DFT results

Pb5O4 [P4/nmm]
functional: r2SCAN+rVV10
unit cell volume (54 atoms): 1144 Å³

hexagonal close-packed nickel
functional: CHGNet 0.3.0 (machine-learned potential)
unit cell volume (2 atoms): 21.47 Å³

ZnSe [P63/mmc]
functional: PBE+D3
unit cell volume: 75.85 Å³
number of atoms in the cell: 4

NiCo$_2$Te$_6$ (nickel cobalt telluride) [C2/m]
functional: DFT-r2SCAN
unit cell volume (Z = 2): 403.0 Å³

MnCo2Ni12 [C2/m]
functional: vdW-DF2
unit cell volume (30 atoms): 355.7 Å³

AgKTa$_2$S$_6$ (silver potassium tantalum sulfide) [Cmmm]
functional: PET-MAD-S 1.6 (machine-learned potential)
unit cell volume (20 atoms): 424.5 Å³

B2 LiMg
functional: r2SCAN+rVV10
unit cell volume (2 atoms): 40.22 Å³

Ti-Co-Al compound Ti$_4$Co$_7$Al$_6$ [Im$\bar{3}$m]
functional: DFT-PBEsol
unit cell volume: 440.2 Å³
number of atoms in the cell: 34

BiSb$_3$Sn$_4$O$_{14}$ [R$\bar{3}$m]
functional: DFT-PBE
unit cell volume (hexagonal axes): 911.5 Å³
number of atoms in the cell: 66

BaSrRhGe (barium strontium rhodium germanide) [R3m]
functional: r2SCAN+SOC
unit cell volume (hexagonal axes): 423.3 Å³
number of atoms in the cell: 12

D022-TiNi$_3$
functional: MACE-MPA-0 (machine-learned potential)
unit cell volume (8 atoms): 95.82 Å³

KCdAs [P4/nmm]
functional: DFT-r2SCAN
unit cell volume: 165.5 Å³
number of atoms in the cell: 6
volume per atom: 27.58 Å³